With r2SCAN, we obtain for PdSnGe [P3m1, trigonal] a magnetic moment of 0.00 μB per atom.

With r²SCAN+rVV10, we obtain for Cs3Sr2Br7 [I4/mmm, tetragonal] a formation energy of -2.22 eV per atom.

Calculations on the (101) surface of BiInTe [Pnma] (ending in Te over InTe, from the bulk band edges) with HSE06 yield a surface electron affinity of 4.36 eV.

Calculations on Mg2Co5ZnB2 [P4/mbm] with r2SCAN yield a states at the Fermi level of 0.39 per eV per atom.

Calculations on Hf3RhIrCuAl3 [P-6, hexagonal] with r2SCAN yield an electrons per atom (filled shells, Cu 3d) of 9.7, a band centre from the Fermi level (filled shells, Cu 3d) of -4.21 eV, an electrons per atom (filled shells, Al 3p) of 2.4 and a band centre from the Fermi level (filled shells, Al 3p) of -3.36 eV.

Calculations on Ni9SbAs2 [P4/mmm] with r2SCAN yield a mean Bader basin volume (Ni) of 10.7 Å³, a mean Bader basin volume (Sb) of 16.0 Å³ and a mean Bader basin volume (As) of 14.3 Å³.

With r2SCAN, we obtain for K2Pd2NpS4 [C2/m, monoclinic] a states at Fermi level with spin-orbit coupling of 0.35 per eV per atom.

Calculations on Cs2KAs [P6_3/mmc, hexagonal] (temperature: 300 K) with r²SCAN+rVV10 yield a lattice thermal conductivity of 0.56 W/(m K), an isotopically pure lattice thermal conductivity of 0.56 W/(m K), a lattice thermal conductivity in 100 nm grains of 0.48 W/(m K), a lattice thermal diffusivity of 0.58 mm²/s, an isochoric heat capacity of 0.96 MJ/(m³ K) and a heat capacity weighted anharmonic linewidth percent of frequency of 6.0.

Calculations on CaSnS2 [P4/mmm] with PET-MAD-S 1.6 (machine-learned potential) yield a lowest optical phonon at the zone centre (negative if imaginary) of -84.20 cm⁻¹.

Calculations on electrons in Pb3ZrTi2O9 [Cm] with HSE06 with spin–orbit coupling yield a Seebeck coefficient at 900 K (doping 1e+18 per cm³) of -722 μV/K, a Seebeck coefficient at 900 K (doping 1e+19 per cm³) of -524 μV/K, a Seebeck coefficient at 900 K (doping 1e+20 per cm³) of -328 μV/K and a Seebeck coefficient at 900 K (doping 1e+21 per cm³) of -141 μV/K.

Calculations on Mo3Fe2N [P4_132, cubic] with r2SCAN yield a magnetic moment of 0.82 μB per atom.

With HSE06, we obtain for C8H12N6O6 [P2_1/c, monoclinic] a computed band gap of 1.51 eV.

With HSE06, we obtain for SrHfGeO5 [C2/c, monoclinic] (temperature: 300) a lattice thermal conductivity along c at 300 K by the Boltzmann equation in HSE06 of 2.48 W/(m K).

With r²SCAN+rVV10, we obtain for LiSrSb [Pnma, orthorhombic] an elastic constant (C44) of 37.6 GPa, an elastic constant (C55) of 29.2 GPa and an elastic constant (C66) of 33.5 GPa.

With r²SCAN+U, we obtain for Fe4O3F5 [Cmcm, orthorhombic] a bulk modulus of 147 GPa.

Calculations on Fe on the Ru site (site 1 of 2) in TiTaRu2 [Cmmm, orthorhombic] (1 out of 12) with HSE06 yield a density of states within about 0.4 eV of the Fermi level of 0.397 states/eV per atom, a spin polarisation near the Fermi level of 2.88 %, a net spin moment of the cell of 2.275 μB and a largest spin moment on one atom of 2.615 μB.